Simulation summary

When gallium replacing germanium in Li₂GeF₆ in P4₂/mnm, no. 136 (at the defect's most favorable μ limit) is calculated with r2SCAN with HSE06 band edges (remark: further charges may be stable), the formation energy (EF = Eg/2) is -0.65 eV.

When hexagonal InGaO₃(11-20) grown on tetragonal AgGaS₂(101) is calculated with r2SCAN+rVV10, the ideal work of separation (W_sep) is 1.06 J/m^2, the d_min (film–substrate) is 1.79 Å and the interfacial dipole energy is -1.36 eV.